{"compound": "AlRh2Sc3", "space_group": "P4/mmm", "method": "PBEsol+DMFT", "largest persistent d-electron local moment in the paramagnet [μ_B]": 0.054, "maximum short-time (τ = 0) d-shell moment [μ_B]": 1.194}
{"compound": "inverse Heusler CoMn2Ge", "system": "iron-for-germanium substitution (Fe(Ge)), 1 out of 8", "method": "PBEsol+DMFT", "largest persistent d-electron local moment in the paramagnet [μ_B]": 3.176, "maximum short-time (τ = 0) d-shell moment [μ_B]": 3.402}
{"compound": "Fe3RuY2", "space_group": "P6_3/mmc", "method": "PBEsol+DMFT", "largest persistent d-electron local moment in the paramagnet [μ_B]": 1.250, "maximum short-time (τ = 0) d-shell moment [μ_B]": 2.147, "effective mass enhancement": 2.577}
{"compound": "paramontroseite vanadium dioxide", "space_group": "Pnma", "system": "uniaxial strain ∥ [001]: -1%", "method": "PBEsol+DMFT", "largest persistent d-electron local moment in the paramagnet [μ_B]": 0.705, "maximum short-time (τ = 0) d-shell moment [μ_B]": 1.585, "effective mass enhancement": 2.115}
{"compound": "YMn3Ni2", "space_group": "P6/mmm", "method": "PBEsol+DMFT", "remark": "not the ground state", "largest persistent d-electron local moment in the paramagnet [μ_B]": 1.903, "maximum short-time (τ = 0) d-shell moment [μ_B]": 2.652, "effective mass enhancement": 3.530}
{"compound": "FeMn3Nb4", "space_group": "Pmmm", "system": "biaxial ε_∥ = -0.8%, (010) plane", "method": "PBEsol+DMFT", "largest persistent d-electron local moment in the paramagnet [μ_B]": 0.766, "maximum short-time (τ = 0) d-shell moment [μ_B]": 1.844, "effective mass enhancement": 1.621}
{"compound": "ilmenite-type NiMnO3", "method": "PBEsol+DMFT", "largest persistent d-electron local moment in the paramagnet [μ_B]": 2.948, "maximum short-time (τ = 0) d-shell moment [μ_B]": 3.132}
{"compound": "Pd4Co5", "space_group": "I4/mmm", "method": "PBEsol+DMFT", "largest persistent d-electron local moment in the paramagnet [μ_B]": 1.728, "maximum short-time (τ = 0) d-shell moment [μ_B]": 1.927}
{"compound": "Heusler GaMnCo2", "space_group": "Fm-3m", "system": "arsenic-for-cobalt substitution (As(Co)), 1 out of 16", "method": "PBEsol+DMFT", "largest persistent d-electron local moment in the paramagnet [μ_B]": 3.276, "maximum short-time (τ = 0) d-shell moment [μ_B]": 3.488}
{"compound": "Cu2Co5Ru", "space_group": "P-6m2", "method": "PBEsol+DMFT", "largest persistent d-electron local moment in the paramagnet [μ_B]": 0.797, "maximum short-time (τ = 0) d-shell moment [μ_B]": 1.613}
{"compound": "CaSb2RuO6", "space_group": "R3", "method": "PBEsol+DMFT", "largest persistent d-electron local moment in the paramagnet [μ_B]": 1.712, "maximum short-time (τ = 0) d-shell moment [μ_B]": 2.044}
{"compound": "CrAs2Se6", "space_group": "R3", "system": "biaxial ε_∥ = +0.8%, (0001) plane", "method": "PBEsol+DMFT", "largest persistent d-electron local moment in the paramagnet [μ_B]": 2.860, "maximum short-time (τ = 0) d-shell moment [μ_B]": 3.172}
{"compound": "Ga4Mn", "space_group": "Im-3m", "method": "PBEsol+DMFT", "largest persistent d-electron local moment in the paramagnet [μ_B]": 0.678, "maximum short-time (τ = 0) d-shell moment [μ_B]": 2.011, "effective mass enhancement": 1.715}
{"compound": "MnTa3", "space_group": "P4/mmm", "method": "PBEsol+DMFT", "largest persistent d-electron local moment in the paramagnet [μ_B]": 0.124, "maximum short-time (τ = 0) d-shell moment [μ_B]": 1.821, "effective mass enhancement": 1.080}
{"compound": "Pt2MnTa", "space_group": "Fmmm", "method": "PBEsol+DMFT", "largest persistent d-electron local moment in the paramagnet [μ_B]": 3.082, "maximum short-time (τ = 0) d-shell moment [μ_B]": 3.339}
{"compound": "CrPd8", "space_group": "I4/mmm", "system": "(100) surface, 8.2 Å film", "method": "PBEsol+DMFT", "remark": "not the ground state", "largest persistent d-electron local moment in the paramagnet [μ_B]": 4.358, "maximum short-time (τ = 0) d-shell moment [μ_B]": 4.441}
{"compound": "GaFe8(1 1 0) surface", "space_group": "I4/mmm", "system": "6.0 Å thick", "method": "PBEsol+DMFT", "largest persistent d-electron local moment in the paramagnet [μ_B]": 2.418, "maximum short-time (τ = 0) d-shell moment [μ_B]": 2.683}
{"compound": "FeZrSb(10-10) surface", "space_group": "P6_3mc", "system": "11.2 Å thick", "method": "PBEsol+DMFT", "largest persistent d-electron local moment in the paramagnet [μ_B]": 2.639, "maximum short-time (τ = 0) d-shell moment [μ_B]": 2.774}
{"compound": "NiRu2Ti", "space_group": "I-4m2", "method": "PBEsol+DMFT", "largest persistent d-electron local moment in the paramagnet [μ_B]": 0.151, "maximum short-time (τ = 0) d-shell moment [μ_B]": 1.582, "effective mass enhancement": 1.234}
{"compound": "CoAg5", "space_group": "P4/mmm", "method": "PBEsol+DMFT", "largest persistent d-electron local moment in the paramagnet [μ_B]": 1.759, "maximum short-time (τ = 0) d-shell moment [μ_B]": 1.900}
{"compound": "Al4CuCo3", "space_group": "P3m1", "method": "PBEsol+DMFT", "largest persistent d-electron local moment in the paramagnet [μ_B]": 0.630, "maximum short-time (τ = 0) d-shell moment [μ_B]": 1.546, "effective mass enhancement": 1.885}
{"compound": "Nb6Ti2C4AsP3", "space_group": "Cm", "method": "PBEsol+DMFT", "largest persistent d-electron local moment in the paramagnet [μ_B]": 0.076, "maximum short-time (τ = 0) d-shell moment [μ_B]": 1.689, "effective mass enhancement": 1.076}
{"compound": "Ni6SiAs", "space_group": "P4/mmm", "method": "PBEsol+DMFT", "largest persistent d-electron local moment in the paramagnet [μ_B]": 0.077, "maximum short-time (τ = 0) d-shell moment [μ_B]": 1.009, "effective mass enhancement": 1.409}
{"compound": "güggenite (Cu2MgO3)", "system": "uniaxial strain ∥ [100]: +0.5%", "method": "PBEsol+DMFT", "largest persistent d-electron local moment in the paramagnet [μ_B]": 0.855, "maximum short-time (τ = 0) d-shell moment [μ_B]": 0.938}